Calculated properties

| Compound | Space group | Case | Theory | Remark | Result |
|---|---|---|---|---|---|
| SrYAl4 | F-43m | +1% biaxial strain in the (110) plane | HSE | - | lowest optical phonon at the zone centre (negative if imaginary) 137.8 cm⁻¹ |
| Ir2CuMg | Cmm2 | - | HSE | - | calculated band gap 0.00 eV |
| L12 Fe$_{3}$Ge | - | uniaxial [001] strain of +2% | PBEsol+DMFT | - | largest lasting moment of a d shell in the paramagnet 1.597 μB; largest instantaneous moment of a d shell 2.217 μB; mass enhancement of the quasiparticles 3.975 |
| Pm-3m FeRh(100) on Fd-3m Si(100) | - | - | r²SCAN+rVV10 with HSE06 band edges | this method failed a lab check: a barrier's change between two metals on one substrate | electron barrier 0.74 eV; hole barrier 0.37 eV |
| Ca$_{3}$Cr$_{3}$(AsO$_{4}$)$_{4}$ | P2$_{1}$/c | - | r²SCAN+U | - | volume 13.7 Å³/atom |
| Ba3CaBi2O9 | P-3m1 | - | r²SCAN + spin-orbit coupling | The undoped crystal's own electrons and holes change the coefficient by 10 μV/K or more up to 10¹⁹ per cm³ at 600 K and up to 10²⁰ at 900 K, and the second set's often at heavier doping and lower temperature too. Those values, of which some even have their sign reversed, hang on the gap, and on giving electrons and holes the same relaxation time. r2SCAN usually makes a gap too narrow. HSE06 gives these bands a gap of 1.38 eV | undoped Seebeck coefficient (a, 300 K) -697 μV/K; undoped Seebeck coefficient (a, 600 K) -340 μV/K; undoped Seebeck coefficient (a, 900 K) -231 μV/K; undoped Seebeck coefficient (c, 300 K) -671 μV/K; undoped Seebeck coefficient (c, 600 K) -327 μV/K; undoped Seebeck coefficient (c, 900 K) -218 μV/K |
| (101) TaAl$_{6}$ surface | I4/mmm | t$_{film}$ = 8.4 Å | r²SCAN | - | mean distance to the nearest neighbour 2.735 Å; distance between the film's outermost nuclei 7.807 Å; shortest distance between two atoms 2.696 Å |
| scheelite-type hafnium germanate | - | - | r²SCAN+rVV10 | - | energy of formation -2.90 eV/atom |
| Ni4InGe3 | Im-3m | - | GGA-PBEsol | without LO-TO splitting | top optical phonon 243 cm-1 |
| BaGe3 | I4/mmm | - | r²SCAN | - | wavelength (dip in reflectance) 440 nm; reflectance (dip in reflectance) 52 % |
| alpha-quartz silicon dioxide | P3$_{2}$21 | complex of a sodium interstitial defect and hafnium replacing silicon | HSE | - | binding energy (positive if they attract) (Fermi level at the valence band's top) 0.21 eV; binding energy (positive if they attract) (Fermi level at mid-gap) 0.21 eV; binding energy (positive if they attract) (between neutral defects) 0.77 eV |
| MoRu$_{5}$Si$_{4}$ | P4/mmm | - | GGA-PBEsol | - | elastic constant C44 91.21 GPa; Poisson's ratio (Hill average) 0.312; longitudinal speed of sound in a polycrystal 6.920 km/s; transverse speed of sound in a polycrystal 3.617 km/s; elastic Debye temperature 516.4 K |